First-principles data

Q: What does DFT (r2SCAN) give for U<sub>3</sub>Si [P6<sub>3</sub>/mmc, hexagonal]?
A: The conventional cell volume (Z = 2) is 152.5 Å³ and the volume per atom is 19.06 Å³.

Task: estimate the DFT (r2SCAN) result for Cs<sub>6</sub>AuBiF [F-43m, cubic].
Answer: conventional cell volume (Z = 4) 1748 Å³

Task: estimate the DFT (PBEsol) result for YTlGeBr6 [P312].
Answer: conventional cell volume (Z = 1) 312.3 Å³ and volume per atom 34.70 Å³

Task: estimate the MACE-MPA-0 (machine-learned potential) result for ZrRu<sub>4</sub>Ga<sub>3</sub> [P4/mmm, tetragonal].
Answer: conventional cell volume 119.4 Å³ and number of atoms in the cell 8

Q: What does DFT (r2SCAN) give for BaTi<sub>2</sub>Se<sub>5</sub> [R3m, rhombohedral]?
A: The conventional cell volume (hexagonal axes, Z = 12) is 2414 Å³.

Task: estimate the DFT (PBEsol) result for Gd<sub>3</sub>Fe<sub>3</sub>AlGa<sub>2</sub> [Amm2, orthorhombic] (remark: doubtful).
Answer: conventional cell volume (Z = 2) 314.1 Å³

Task: estimate the hybrid DFT (HSE06) result for SrS<sub>3</sub> [Aea2, orthorhombic].
Answer: conventional cell volume (16 atoms) 407.1 Å³

Q: What does DFT (PBEsol) give for cubic BaF2 [Fm-3m]?
A: The conventional cell volume (12 atoms) is 230.5 Å³ and the volume per atom is 19.20 Å³.

Task: estimate the rVV10 result for YTiBr<sub>6</sub> [R3, rhombohedral].
Answer: conventional cell volume (hexagonal axes) 740.6 Å³, number of atoms in the cell 24 and volume per atom 30.86 Å³

Task: estimate the DFT (r2SCAN) result for HfTiO<sub>4</sub> [P2<sub>1</sub>2<sub>1</sub>2<sub>1</sub>, orthorhombic].
Answer: conventional cell volume 284.8 Å³ and number of atoms in the cell 24

Task: estimate the DFT (r2SCAN) result for Dy5Pd2In [P212121].
Answer: conventional cell volume (32 atoms) 826.9 Å³

Task: estimate the PBE+D3 result for InGa<sub>4</sub>As<sub>5</sub> [R3m, rhombohedral].
Answer: conventional cell volume (hexagonal axes, 30 atoms) 734.4 Å³

Task: estimate the hybrid DFT (HSE06) result for Bi<sub>2</sub>SeS<sub>2</sub> [Pnma, orthorhombic].
Answer: conventional cell volume 560.6 Å³ and number of formula units Z 4

Task: estimate the PW91 result for bcc Na.
Answer: conventional cell volume (2 atoms) 73.11 Å³ and volume per atom 36.55 Å³

Q: What does PBE+D3(BJ) give for Zr<sub>2</sub>SSe<sub>3</sub> [P3m1, trigonal]?
A: The conventional cell volume is 142.2 Å³ and the number of formula units Z is 1.

Task: estimate the DFT (r2SCAN) result for HfSi<sub>7</sub>C<sub>8</sub> [Pm, monoclinic].
Answer: conventional cell volume 175.9 Å³ and number of atoms in the cell 16

Q: What does DFT (PBEsol) give for NaMgSb [P4/nmm, tetragonal]?
A: The conventional cell volume (6 atoms) is 162.0 Å³.

Task: estimate the DFT (r2SCAN) result for K<sub>2</sub>Pt<sub>3</sub>Te<sub>4</sub> [Fmmm, orthorhombic].
Answer: conventional cell volume (Z = 4) 1108 Å³

Q: What does rigid-ion Morse (force field) give for TiSnO<sub>4</sub> [P2<sub>1</sub>/c, monoclinic]?
A: The conventional cell volume is 125.9 Å³ and the number of formula units Z is 2.

Q: What does PET-MAD-S 1.6 (machine-learned potential) give for brownmillerite-type Sr<sub>2</sub>In<sub>2</sub>O<sub>5</sub>?
A: The conventional cell volume is 561.8 Å³ and the number of atoms in the cell is 36.

Q: What does r2SCAN+rVV10 give for LaSbTe [P4/nmm, tetragonal]?
A: The conventional cell volume is 187.2 Å³ and the number of formula units Z is 2.

Task: estimate the MACE-MPA-0 (machine-learned potential) result for SrMg<sub>2</sub>Sb<sub>2</sub> [P-3m1, trigonal].
Answer: conventional cell volume 153.6 Å³, number of atoms in the cell 5 and volume per atom 30.71 Å³

Task: estimate the DFT (r2SCAN) result for In<sub>5</sub>MnPt<sub>6</sub> [Immm, orthorhombic].
Answer: conventional cell volume (24 atoms) 414.7 Å³

Task: estimate the DFT (r2SCAN) result for CaAuAlGe [R3m, rhombohedral].
Answer: conventional cell volume (hexagonal axes) 257.6 Å³, number of formula units Z 3 and volume per atom 21.46 Å³